Crystal	Symmetry	Case	Theory	Remark	Result
MgZnSnSe4	#82	-	r2SCAN+rVV10	-	bulk over shear modulus 1.91; longitudinal sound speed 3.66 km/s; transverse sound speed 2.03 km/s; mean sound speed 2.26 km/s; Debye temperature 226 K; minimum lattice thermal conductivity 0.48 W/(m K)
keatite (SiO2)	-	sheared by +2.4% between the [001] and [110] axes	GGA-PBEsol	doubtful	hole mass (harmonic mean over directions) 3.352 m_e
Sr7AuGa16Te16Se16	P2	-	r²SCAN	-	net moment 0.00 μB per atom
CaIn	I4/mmm	-	r²SCAN	-	percent change of axes for 1 percent of volume (a) 0.32; percent change of axes for 1 percent of volume (c) 0.35
Hf4BN2	#166	-	r²SCAN	-	volume 14.0 Å³ per atom
AuCu3-type MgPd3	-	-	r²SCAN	-	volume 15.2 Å³ per atom
RhTaO4	I41md	(110) surface, ending in 2 O over RhTa, from the bulk band edges	r²SCAN	-	surface ionization energy 6.75 eV
HfTiCSb	#186	-	r²SCAN	-	unscreened plasma energy of free electrons 4.81 eV; least unscreened plasma energy over polarisations 3.90 eV; lowest plasmon 19.18 eV; plasmonic quality −ε1/ε2 at 633 nm 0.05; sunlight absorbed by an opaque piece 43 %; daylight through a 10 nm film 28 %
Y2GeBr2	#164	-	r2SCAN+rVV10	-	band centre from the valence band top (filled shells, Br 4p) -4.41 eV
Hg2ZnTe3	Cc	Li on Hg's site, site 4a at 0 0.08 0, in the growth that favours it most	r2SCAN+rVV10 with HSE06 band edges	-	formation energy with Fermi level in mid gap 0.26 eV
BaMg4Ag	Pmma	-	r²SCAN	-	permittivity at 633 nm (ε1) -12; permittivity at 633 nm (ε2) 16
LaAg6Al2	#123	-	r²SCAN	-	interband ε2 (0.5 eV) 74; interband ε2 (0.75 eV) 60; interband ε2 (1 eV) 49; interband ε2 (1.25 eV) 30; interband ε2 (1.5 eV) 22; interband ε2 (2 eV) 14
Y2Zn	#139	-	r²SCAN	-	plasma frequency 2.56 eV; rms Fermi velocity 2.85 ×10⁵ m/s; resistivity times mean free path 22.7 ×10⁻¹⁶ Ω m²; lowest plasma frequency 2.09 eV; highest plasma frequency 2.76 eV; resistivity times mean free path along best axis 19.9 ×10⁻¹⁶ Ω m²
BaSrAuAg	#216	-	WC	-	volume 28.1 Å³ per atom
La2PtCu	#38	-	r²SCAN	-	volume 25.3 Å³ per atom
Al2Si2O7	#227	-	r²SCAN	-	mean electron mass 0.39 electron masses
K2UGeO6	#84	p-type conduction	r2SCAN+SOC	-	Seebeck coefficient at 600 K (doping 1e+18 per cm³) 741 μV/K; Seebeck coefficient at 600 K (doping 1e+19 per cm³) 543 μV/K; Seebeck coefficient at 600 K (doping 1e+20 per cm³) 345 μV/K; Seebeck coefficient at 600 K (doping 1e+21 per cm³) 155 μV/K
SrBi4Fe5O15	P1	-	HSE06	-	computed band gap with spin-orbit coupling 1.05 eV
Mg2Zn2CdSe4Te	#8	R3m ordering, 20% unlike pairs	HSE06	doubtful: it includes the strain energy of another functional's geometry	energy relative to the Cm order with 47% unlike pairs 3.584 meV/atom
Sr2Zn4AlInSi2	C2	-	MACE-MPA-0 (machine-learned potential)	-	transverse speed of sound in a polycrystal 2.604 km/s; elastic Debye temperature 312.1 K
Y5Te4I	I4/m	temperature: 300	Boltzmann equation in r2SCAN+rVV10	-	mean width of the phonons, as a share of their frequency, at 300 K by the Boltzmann equation in r2SCAN 5.80 %; share of the lattice thermal conductivity that is tunnelling between modes at 300 K by the Boltzmann equation in r2SCAN 14.70 %
HgPbP14	#62	point defect Se_P, Wyckoff position 8d at (0.14, 0.05, 0.14)	r2SCAN with HSE06 band edges	further charges may be stable	zero phonon line (hole capture at charge -1) 1.46 eV; relaxation energy (hole capture at charge -1) 0.42 eV; mean phonon energy (hole capture at charge -1) 14 meV; lower bound on the Huang Rhys factor (hole capture at charge -1) 30.5; classical barrier to nonradiative capture (hole capture at charge -1) 0.65 eV; emission peak if radiative (hole capture at charge -1) 1.04 eV
M'-LuTaO4	-	point defect Ta_i	r2SCAN with HSE06 band edges	-	unpaired electrons (charge -1) 0.00
Cd2GeSe4	I-42m	-	r2SCAN+rVV10	-	computed least direct gap 1.86 eV